First-principles data

* Ba2SeH2 in I4/mmm: r2SCAN+D3(BJ) unit cell volume 239.0 Å³, number of formula units Z 2
* delta-HAlO2 in Pmn21: MACE-MPA-0+D3(BJ) (machine-learned potential) unit cell volume (8 atoms) 56.75 Å³
* rock-salt hafnium(III) nitride: PET-OMAD-S (machine-learned potential) unit cell volume (8 atoms) 90.94 Å³, volume per atom 11.37 Å³
* triclinic InMo6Se4S4 in P1: r²SCAN unit cell volume (Z = 1) 301.9 Å³, volume per atom 20.13 Å³
* orthorhombic lead zirconate titanate 50/50 in Pmm2: MACE-MPA-0 (machine-learned potential) (remark: doubtful: it relaxed to a cell whose proportions differ from the given one's by over 8%) unit cell volume (10 atoms) 147.3 Å³, volume per atom 14.73 Å³
* rhombohedral LiSr3RuO6 (lithium strontium ruthenium oxide) in R-3c: r²SCAN unit cell volume (hexagonal axes, 66 atoms) 893.0 Å³
* monoclinic intermetallic Fe2Pt3Ni3 in Cm: HSE unit cell volume 214.6 Å³, number of formula units Z 2
* Sr3YO4 in I4/mmm: r²SCAN unit cell volume (Z = 2) 257.8 Å³
* Pt3In7 in Im-3m: r²SCAN unit cell volume 861.9 Å³, number of atoms in the cell 40
* MgHf3Zr2N6 in C2/m: r²SCAN unit cell volume 278.6 Å³, number of atoms in the cell 24
* triclinic Ba24Hf5VO36 (barium hafnium vanadium oxide) in P-1: r²SCAN unit cell volume (Z = 1) 1196 Å³
* NaCrGe2O6 pyroxene: r2SCAN+rVV10 unit cell volume (Z = 4) 449.6 Å³